Computed values

Formula; Symmetry; Case; Functional; Result
rutile GeO₂; P4₂/mnm; -; DFT-PBEsol; electron effective mass 0.23 m_0
tetragonal NaAlTe₂; I-42d; -; DFT-r2SCAN; average volume per atom 33.8 Å^3/atom
monoclinic Hf₂TiO₆; P2₁/c; -; DFT-HSE06; net spin moment 0.00 Bohr magnetons per atom
monoclinic K₂LiVO₄; C2/m; -; DFT-HSE06; calculated bandgap 5.65 eV
anatase TiO₂; -; under biaxial strain of +1% in the (001) plane; GFN1-xTB (tight binding); "strain-induced change in total energy 1.326 meV/atom; direction-averaged in-plane stress σip (positive for tension) 2.096 GPa"
InAl2N3; P3m1; +3% biaxial strain in the (0001) plane; DFT-PBEsol; average volume per atom 12.6 Å^3/atom
AuZrTe5; Cmcm; -; a learned potential, on slabs that it relaxed and DFT didn't; "Wulff-averaged surface energy from slabs optimized by a machine learning interatomic potential without DFT relaxation 0.28 J/m2; percentage area of the dominant form in the equilibrium habit, from slabs optimised with a machine-learned interatomic potential and not DFT 57 %; flatness of the equilibrium crystal shape from slabs relaxed with a machine-learning potential rather than DFT 3.73; Wulff shape elongation (MLIP-relaxed slabs, no DFT relaxation) 1.12; sphericity Ψ of the Wulff construction from slabs optimized with a machine-learned interatomic potential and not with DFT 0.70"
Zn2STe; P-4m2; -; DFT-PBEsol; "lowest Γ-point phonon frequency excluding acoustic modes (imaginary reported as negative) 66.72 cm⁻¹; average κL at 300 K 12.24 W m-1 K-1; lattice thermal conductivity perpendicular to the c axis at 300 K 13.08 W m-1 K-1; c-axis lattice thermal conductivity at 300 K 10.56 W m-1 K-1; mean κ_lat of the monoisotopic crystal at T = 300 K 12.83 W m-1 K-1"